Calculated properties

compound, space group, method, remark, result
YCoAlGa, "Cmc2_1, orthorhombic", vdW-DF-cx, -, cell volume 273.3 Å³; number of formula units Z 4
MgAuInS2, "C2/m, monoclinic", r²SCAN+rVV10, -, cell volume 1596 Å³; number of formula units Z 16
alpha-iron sesquioxide, "R-3c, rhombohedral", r2SCAN meta-GGA, -, "cell volume (hexagonal axes, 30 atoms) 309.9 Å³"
MnZn, "Pm-3m, cubic", r2SCAN meta-GGA, doubtful, cell volume 28.72 Å³; number of atoms in the cell 2
Fe2VAl, "Fm-3m, cubic", r2SCAN meta-GGA, -, cell volume (16 atoms) 181.0 Å³
CsBaHgBi, "F-43m, cubic", DFT (PBEsol), -, cell volume (16 atoms) 624.8 Å³
β-mercury(II) chromate, -, r2SCAN meta-GGA, -, cell volume (Z = 4) 359.8 Å³; volume per atom 14.99 Å³
Co3NiAl4, "Im-3m, cubic", PET-OMat-S (machine-learned potential), -, cell volume (Z = 2) 187.6 Å³; volume per atom 11.72 Å³
tricesium phosphate, "P2_1/m, monoclinic", DFT (PBE), -, cell volume 366.4 Å³; number of atoms in the cell 16; volume per atom 22.90 Å³
ZrVPd2Si4, P4/mmm, DFT (PBEsol), -, cell volume 113.8 Å³; number of formula units Z 1; volume per atom 14.22 Å³
AlSi2C2N, "Pmn2_1, orthorhombic", r2SCAN meta-GGA, -, cell volume (12 atoms) 124.4 Å³; volume per atom 10.37 Å³
Hf3Ge3N8, "R-3m, rhombohedral", r²SCAN+D3(BJ)-ATM, -, cell volume (hexagonal axes) 487.1 Å³; number of formula units Z 3; volume per atom 11.60 Å³
Y3Ru3GeAs2, "P-62m, hexagonal", r2SCAN meta-GGA, -, cell volume (Z = 1) 164.1 Å³
KCmCl4, "P-1, triclinic", r²SCAN+rVV10, -, cell volume (12 atoms) 334.0 Å³
ZrNi4In, "F-43m, cubic", PBEsol+U, -, cell volume (24 atoms) 318.5 Å³
L21 Ni2MgSn, -, SevenNet-l3i5 (machine-learned potential), -, cell volume (16 atoms) 233.6 Å³; volume per atom 14.60 Å³
hcp nickel, -, DFT (PBEsol), -, cell volume (2 atoms) 20.82 Å³
TlAg2CeBr6, "R3, rhombohedral", r²SCAN+U, -, cell volume (hexagonal axes) 979.8 Å³; number of formula units Z 3
TbBi2O4Cl, P4/mmm, r2SCAN meta-GGA, -, cell volume 134.6 Å³; number of formula units Z 1; volume per atom 16.82 Å³
Sr8Pt2PdAu, P-1, MACE-MPA-0 (machine-learned potential), -, cell volume 490.2 Å³; number of atoms in the cell 12; volume per atom 40.85 Å³
Rb2MgTiS4, "I-4, tetragonal", r²SCAN+rVV10, -, cell volume (16 atoms) 455.5 Å³
Mg4CdSe5, Cmc21, r²SCAN+rVV10, -, cell volume 1060 Å³; number of formula units Z 4
Ca3Pd2, Immm, HISS, doubtful: it relaxed to a cell whose proportions differ from the given one's by over 8%, cell volume (10 atoms) 269.6 Å³
TiFe4Pd, F-43m, DFT (PBEsol), doubtful, cell volume 290.9 Å³; number of atoms in the cell 24